r2SCAN gives LaPaPt₂Ge₂ (P3̄m1) a protactinium 5f occupation number per atom of 1.7, a centre of gravity of the occupied Pa 5f states with respect to the Fermi energy of -1.45 eV, a platinum 5d occupation number per atom of 8.8, a centre of gravity of the occupied Pt 5d states with respect to the Fermi energy of -3.90 eV, a germanium 4s occupation number per atom of 1.3 and a centre of gravity of the occupied Ge 4s states with respect to the Fermi energy of -8.79 eV.
r2SCAN predicts that Cu₁₀Te₄S₁₃ (Cm) has a shear modulus μ of 22.2 GPa, a modulus of elasticity in tension of 57.1 GPa, a Poisson's ratio of 0.29, a crystal density of 4.76 g/cc, a bulk modulus −V(∂P/∂V) of 43.4 GPa and a universal elastic anisotropy index of 0.65.
PBEsol predicts that strontium orthovanadate (Sr₃V₂O₈) (R3̄m) (-0.75% uniaxial deformation along [11̄00]) (remark: doubtful) has an electron band mass of 1.98 m0.
r2SCAN gives Ti₂NbSi (Cmcm) a Ti 3d PDOS at E_F (states/eV/Ti atom) of 0.88, a Nb 4d PDOS at E_F (states/eV/Nb atom) of 0.63 and a Si 3p PDOS at E_F (states/eV/Si atom) of 0.096.